DFT results

vdW-DF2 gives MgAg<sub>2</sub>TiS<sub>4</sub> in I-42m, no. 121 a mean electron mass of 1.33 m_e.

r²SCAN+rVV10 gives CdPdBr<sub>5</sub> in C2/c, no. 15 a wavelength (dip in reflectance) of 400 nm and a reflectance (dip in reflectance) of 12 %.

r²SCAN with HSE06 band edges gives a phosphorus antisite on the gallium site in chalcopyrite InGaP<sub>2</sub> a transition level above valence band (+2/+1) of 1.05 eV, a transition level below conduction band (+2/+1) of 0.91 eV, a transition level above valence band (+1/0) of 1.11 eV, a transition level below conduction band (+1/0) of 0.85 eV, a transition level above valence band (0/-1) of 1.92 eV and a transition level below conduction band (0/-1) of 0.05 eV.

r²SCAN+rVV10 gives Cs<sub>5</sub>BrF<sub>4</sub> in C2/m, no. 12 a mean Bader charge (Cs) of 0.87 e, a mean Bader charge (Br) of -0.81 e and a mean Bader charge (F) of -0.89 e.

DFT-LDA gives neutral interstitial fluorine in Zn<sub>8</sub>SeTe<sub>7</sub> in Cm, no. 8 (32-atom host supercell, chemical potentials taken from the elemental phases) (remark: doubtful: it includes the strain energy of another functional's geometry) a defect formation energy of -2.15 eV.

r²SCAN+rVV10, harmonic predicts that BaZn2O3 in Cmc21 has a lowest optical phonon at Γ (negative if imaginary) by r2SCAN of 62 cm⁻¹, a highest phonon at Γ without the LO shift by r2SCAN of 591 cm⁻¹, a lowest phonon among the waves that double the cell (negative if imaginary) by r2SCAN of -22 cm⁻¹, a most imaginary phonon (negative, or 0 if there is none) by r2SCAN of -22 cm⁻¹ and a top of the phonon spectrum by r2SCAN of 599 cm⁻¹.

r²SCAN+rVV10 predicts that the VRh<sub>3</sub> (100)/Cd<sub>2</sub>GeAs<sub>4</sub> (001) interface (remark: this method failed a lab check: work of separation) has a work of separation of 2.59 J/m².

PBEsol+DMFT gives HfNi2Si2 in Fmmm a largest lasting moment of a d shell in the paramagnet of 0.056 μB, a largest instantaneous moment of a d shell of 0.963 μB and a mass enhancement of the quasiparticles of 1.135.